{"compound": "high-temperature LaIr2Si2", "method": "PBEsol + SOC", "electrical resistivity along the a axis at room temperature [uOhm cm]": 31, "c-axis resistivity at room temperature [uOhm cm]": 190}
{"compound": "monoclinic MnP4", "space_group": "Cc", "system": "electrons in the conduction band", "method": "HSE06 + SOC", "S at carrier concentration 1e+18 cm⁻³ and T = 300 K [μV K⁻¹]": -674, "S at carrier concentration 1e+19 cm⁻³ and T = 300 K [μV K⁻¹]": -476, "S at carrier concentration 1e+20 cm⁻³ and T = 300 K [μV K⁻¹]": -280, "S at carrier concentration 1e+21 cm⁻³ and T = 300 K [μV K⁻¹]": -98}
{"compound": "Li2O2", "space_group": "P-62m", "method": "r2SCAN", "maximum e33 over all directions [C/m²]": 0.22, "longitudinal d_max [pC/N]": 1.7, "largest shear component of the piezoelectric strain tensor [pC/N]": 3.3, "magnitude of the hydrostatic piezoelectric coefficient dh [pC/N]": 0.0, "maximum longitudinal piezoelectric voltage coefficient g33* [mV m/N]": 27.6, "largest electromechanical coupling k_t² [%]": 0.4}
{"compound": "rhombohedral NaBa3IrO6", "space_group": "R-3c", "method": "HSE06", "calculated minimum direct band gap [eV]": 1.49}